Calculated properties

Ti4TaWAl6 in C2/m, No. 12
functional: TM
average DOS within approximately ±0.4 eV of the Fermi level: 0.664 states/eV per atom

YPt2B2C in I4/mmm, No. 139, N_{C}, dopant: N, 11.1%
functional: MS0
average DOS within approximately ±0.4 eV of the Fermi level: 0.277 states/eV per atom

Ti6C5S in C2/m, No. 12
functional: OFR2
average DOS within approximately ±0.4 eV of the Fermi level: 0.304 states/eV per atom

ordered Cr3Sn0.5Si0.5 in P3, No. 143
functional: DFT-HSE06
average DOS within approximately ±0.4 eV of the Fermi level: 0.554 states/eV per atom

WNbSe2S2 in P-6m2, 2 + 2 superlattice
functional: DFT (LDA)
average DOS within approximately ±0.4 eV of the Fermi level: 0.473 states/eV per atom

WRuNi2 in P4/mmm, No. 123, neutral H_{i}, 32-atom supercell
functional: DFT-PBEsol
average DOS within approximately ±0.4 eV of the Fermi level: 0.734 states/eV per atom

LaRu2Ga2 in I4/mmm, No. 139, Pt_{Ru}, on 1 of 10 sublattice sites
functional: DFT-HSE06
average DOS within approximately ±0.4 eV of the Fermi level: 0.351 states/eV per atom

Sc5MnPd4 in P4/mmm, No. 123, NSP calculation
functional: DFT (LDA)
average DOS within approximately ±0.4 eV of the Fermi level: 0.865 states/eV per atom

Zr3CN2 in P-6m2, No. 187
functional: LAK
average DOS within approximately ±0.4 eV of the Fermi level: 0.248 states/eV per atom

LaIr2GaGe in P4/nmm, No. 129
functional: DFT-r2SCAN
average DOS within approximately ±0.4 eV of the Fermi level: 0.540 states/eV per atom

Sr2Pt6BSb in R-3m
functional: DFT-HSE06
average DOS within approximately ±0.4 eV of the Fermi level: 0.258 states/eV per atom

YGe3 in I4/mmm, No. 139
functional: DFT-PBEsol
average DOS within approximately ±0.4 eV of the Fermi level: 0.418 states/eV per atom

Ni3Bi in Pm-3m, No. 221
functional: DFT (LDA)
average DOS within approximately ±0.4 eV of the Fermi level: 0.784 states/eV per atom

Sc8Ge3BiTe4 in R-3m, No. 166
functional: r2SCAN+SOC
average DOS within approximately ±0.4 eV of the Fermi level: 0.260 states/eV per atom

ordered Hf0.5Ti0.5Se1.5Te0.5 in P2_1/m, No. 11
functional: HSE06+D3(BJ)
remark: doubtful: the average over energy may be far from the value at the Fermi level itself, and can even change the other way
average DOS within approximately ±0.4 eV of the Fermi level: 0.203 states/eV per atom

Sc5Pd4Si6 in Immm, No. 71, Ag_{Pd}, dopant: Ag, 25%
functional: HSE03
remark: doubtful: the average over energy may be far from the value at the Fermi level itself, and can even change the other way
average DOS within approximately ±0.4 eV of the Fermi level: 0.274 states/eV per atom

RuSn2 in I4/mcm, No. 140
functional: AM05
average DOS within approximately ±0.4 eV of the Fermi level: 0.688 states/eV per atom

Ir2ZnAl in I4/mmm
functional: MS-B86bl
average DOS within approximately ±0.4 eV of the Fermi level: 0.333 states/eV per atom

Mg2Pt3Ga2 in R-3m
functional: r2SCAN+D3(BJ)
average DOS within approximately ±0.4 eV of the Fermi level: 0.221 states/eV per atom

A15 Nb3Al in Pm-3n
functional: DFT (LDA)
average DOS within approximately ±0.4 eV of the Fermi level: 1.276 states/eV per atom

SrPdIn in P31m, No. 157, neutral Vac_{In}, 27-atom supercell
functional: DFT-r2SCAN
average DOS within approximately ±0.4 eV of the Fermi level: 0.508 states/eV per atom

TiSn3SSe7 in Pm, No. 6
functional: rVV10
average DOS within approximately ±0.4 eV of the Fermi level: 0.357 states/eV per atom

PdAu2In in P4/mmm, No. 123, Ni_{Au}, on 1 of 16 sublattice sites
functional: DFT-HSE06
average DOS within approximately ±0.4 eV of the Fermi level: 0.335 states/eV per atom

TiNbSi in Ima2, No. 46
functional: HSE12
average DOS within approximately ±0.4 eV of the Fermi level: 0.418 states/eV per atom